Calculated properties

We ran PBEsol on CHf2Ru [P6_3/mmc] and found that its volume of the unit cell (Z = 2) is 118.2 Å³ and its volume per atom is 14.78 Å³.
We ran r²SCAN on Pb3Be2S5 [I4/mmm] and found that its volume of the unit cell (20 atoms) is 455.3 Å³.